Q: What does PBEsol give for LaAu2ZnAl (space group F222)?
A: The unit cell volume is 409.6 Å³ and the number of atoms in the cell is 20.

Task: estimate the revPBE+D3 result for Ba6SbB3S12 (space group P2_1/c, No. 14).
Answer: unit cell volume 2178 Å³ and number of formula units Z 4

Task: estimate the PET-OMat-S (machine-learned potential) result for Ru3Te2 (space group R32, No. 155).
Answer: unit cell volume (hexagonal axes) 298.2 Å³, number of formula units Z 3 and volume per atom 19.88 Å³

Task: estimate the PET-OMat-S (machine-learned potential) result for EuMg6In2 (space group P4/mmm, No. 123).
Answer: unit cell volume (Z = 1) 230.6 Å³

Task: estimate the PBEsol result for Al2SbBi (space group P-4m2).
Answer: unit cell volume (Z = 1) 122.4 Å³ and volume per atom 30.60 Å³

Task: estimate the PET-MAD-S 1.6 (machine-learned potential) result for Zn2SeTe (space group P3m1, No. 156).
Answer: unit cell volume 102.5 Å³, number of formula units Z 1 and volume per atom 25.63 Å³

Q: What does vdW-DF give for NiSe6Br2 (space group P-1, No. 2)?
A: The unit cell volume is 258.8 Å³ and the number of formula units Z is 1.

Task: estimate the HSE06+D3 result for ScOBr (space group P4/nmm, No. 129).
Answer: unit cell volume (Z = 2) 136.4 Å³

Q: What does PET-OMAD-S (machine-learned potential) give for ordered Ta0.5Nb0.5N (space group Imm2, No. 44)?
A: The unit cell volume (8 atoms) is 85.37 Å³ and the volume per atom is 10.67 Å³.

Q: What does B3PW91 give for LaSO (space group Cmce, No. 64)?
A: The unit cell volume (Z = 8) is 467.9 Å³.

Q: What does MS0 give for Ta2NbMo3 (space group P4/mmm, No. 123)?
A: The unit cell volume is 98.53 Å³ and the number of atoms in the cell is 6.

Q: What does MACE-MPA-0 (machine-learned potential) give for IrBi2 (space group C2/m, No. 12)?
A: The unit cell volume (12 atoms) is 327.4 Å³.

Q: What does r2SCAN give for Ca2SmIr2 (space group C2/m, No. 12)?
A: The unit cell volume is 504.0 Å³, the number of atoms in the cell is 20 and the volume per atom is 25.20 Å³.

Task: estimate the r2SCAN result for LiOH·4H2O (space group P1, No. 1).
Answer: unit cell volume 102.6 Å³ and number of atoms in the cell 15

Q: What does vdW-DF3-opt2 give for Zn3As2 (space group P4_2/nmc, No. 137)?
A: The unit cell volume is 825.2 Å³, the number of atoms in the cell is 40 and the volume per atom is 20.63 Å³.

Task: estimate the r2SCAN result for SiO2 (space group Pna2_1, No. 33).
Answer: unit cell volume 176.8 Å³ and number of formula units Z 4

Task: estimate the PW91 result for HfSi (space group P6_3/mmc, No. 194).
Answer: unit cell volume 80.59 Å³ and number of atoms in the cell 4

Q: What does rev-vdW-DF2 give for PdCuAl2 (space group P4/mmm, No. 123)?
A: The unit cell volume (Z = 1) is 55.77 Å³.

Task: estimate the r2SCAN+rVV10 result for Ag16In15OsTe24Se8 (space group P1).
Answer: unit cell volume (64 atoms) 2020 Å³ and volume per atom 31.56 Å³

Task: estimate the r2SCAN result for Y2ScN3 (space group Immm, No. 71).
Answer: unit cell volume 163.2 Å³ and number of formula units Z 2

Task: estimate the PET-OMat-S (machine-learned potential) result for Fe3Ge (space group Pm-3m, No. 221).
Answer: unit cell volume (Z = 1) 47.97 Å³

Q: What does r2SCAN give for NaCu3Se2 (space group P-3m1, No. 164)?
A: The unit cell volume is 135.3 Å³, the number of atoms in the cell is 6 and the volume per atom is 22.54 Å³.

Q: What does r2SCAN give for Ti2Pt3Ag (space group Pbcm, No. 57)?
A: The unit cell volume (Z = 12) is 1143 Å³.

Q: What does PBEsol+D3 give for LaOCl (space group P4/nmm, No. 129)?
A: The unit cell volume is 112.0 Å³, the number of atoms in the cell is 6 and the volume per atom is 18.67 Å³.